Simulation summary

r2SCAN with HSE06 band edges predicts that a S antisite on the Hg site in ZnHgS2 [P-4m2] (optimal growth conditions for forming the defect) has a defect formation energy ΔH_D,q (q = +2, E_F = E_V) of 1.01 eV, a defect formation energy ΔH_D,q (q = +1, E_F = E_V) of 1.04 eV, a defect formation energy ΔH_D,q (q = 0, E_F = E_V) of 1.51 eV, a defect formation energy ΔH_D,q (q = -1, E_F = E_V) of 3.22 eV and a defect formation energy ΔH_D,q (q = -2, E_F = E_V) of 4.38 eV.
r2SCAN+rVV10 predicts that C16H14O7 [P-1] has a calculated direct gap E_g^dir of 1.98 eV.
BEEF-vdW predicts that AlAu3In3As7 [R3m] (lattice parameters set to In3Ga3AlAs7 values) has a N(E) within ~0.4 eV of E_F of 0.457 states/eV per atom.
PET-MAD-S 1.6 (machine-learned potential) gives Ti4Sc2C3 [C2/m] (lattice parameters set to Zr4Sc2C3 values) a lowest Γ-point phonon frequency excluding acoustic modes (imaginary reported as negative) of 147.9 cm-1.